Within WC, α-magnesium hydride is found to have a volume of the conventional unit cell of 60.63 Å³ and a number of atoms in the cell of 6.
V4O9 (C2/m, no. 12) was studied in DFT (r2SCAN), where its volume of the conventional unit cell (Z = 4) equals 593.8 Å³.
PdAl2F5 (P4/mmm) was studied in SevenNet-l3i5 (machine-learned potential), where its unit-cell volume (8 atoms) equals 132.6 Å³.
Within DFT (LDA), NaLiClBr (R3m) is found to have a cell volume V (hexagonal axes) of 236.0 Å³ and a number of formula units Z of 3.
K2BiScTe4 (P2/c, no. 13) was studied in hybrid DFT (HSE06), where its unit-cell volume equals 558.1 Å³ and its number of formula units Z equals 2.
WSnSSe3 (Pmn2_1, no. 31) was studied in rVV10, where its volume of the unit cell (Z = 2) equals 292.4 Å³.
Within DFT (r2SCAN), BaIrAsF (P4/nmm) is found to have a unit cell volume (Z = 2) of 162.7 Å³.
Within DFT (r2SCAN), Li2InGaS4 (Pc, no. 7) is found to have a unit-cell volume of 343.4 Å³, a number of formula units Z of 2 and a volume per atom of 21.46 Å³.
Ag2HgSiO4 (I-4, no. 82) was studied in hybrid DFT (HSE06), where its unit-cell volume (16 atoms) equals 220.2 Å³.
Within DFT (r2SCAN), Y4N2Se2S (C2/m, no. 12) is found to have a volume of the unit cell of 400.7 Å³ and a number of formula units Z of 2.
Within MACE-MPA-0 (machine-learned potential), TaNiRh (C2) (remark: doubtful) is found to have a unit-cell volume of 86.66 Å³, a number of atoms in the cell of 6 and a volume per atom of 14.44 Å³.
Within PET-OMat-S (machine-learned potential), Y2SeTe2 (Amm2, no. 38) is found to have a unit cell volume of 361.6 Å³ and a number of formula units Z of 2.